compound	space group	functional	result
MgSc3O	Cmmm, No. 65	DFT (PBEsol)	volume of the unit cell (Z = 4) 356.7 Å³; volume per atom 17.84 Å³
Sc2CoIn	P4/mmm, No. 123	DFT (PBEsol)	volume of the conventional unit cell (Z = 1) 72.68 Å³
VMo2N3	R32, No. 155	DFT (r2SCAN)	volume of the conventional unit cell (hexagonal axes) 172.2 Å³; number of atoms in the cell 18
Zr2S3Te	Pmn2_1, No. 31	rev-vdW-DF2	unit cell volume 307.2 Å³; number of formula units Z 2
Mg3SeS2	P-3m1, No. 164	r2SCAN+rVV10	unit cell volume (6 atoms) 109.9 Å³
Ti5Sn2Si	I4/mcm, No. 140	DFT (r2SCAN)	cell volume V 558.4 Å³; number of atoms in the cell 32
CsGeSbI6	P312	r2SCAN+SOC	unit cell volume 456.9 Å³; number of formula units Z 1; volume per atom 50.77 Å³
Rb4Lu2MgHfO8	Pmma	r2SCAN+rVV10	cell volume (32 atoms) 488.3 Å³; volume per atom 15.26 Å³
ZnGeTeO6	P312, No. 149	r2SCANh	unit cell volume 96.12 Å³; number of formula units Z 1; volume per atom 10.68 Å³
ordered Hf0.5Zr0.5STe	P-3m1, No. 164	DFT (LDA)	conventional cell volume (6 atoms) 144.7 Å³
CaRh	Pm-3m, No. 221	DFT (r2SCAN)	conventional cell volume (Z = 1) 38.94 Å³
GdZnGe	P63/mmc	r2SCAN+rVV10	volume of the conventional unit cell (Z = 4) 243.5 Å³